Calculated properties

| compound | symmetry | theory | signed inversion gap at the G0W0 level (negative when bands are inverted) [eV] | energy margin of the class assignment at the G0W0 level [eV] |
|---|---|---|---|---|
| Ga4Sb3As | P-43m | G₀W₀@HSE06 with spin-orbit coupling | 0.63 | 0.63 |
| hexagonal ZrBaSe3 | P63/mmc | G₀W₀@HSE06 with spin-orbit coupling | 0.25 | 0.25 |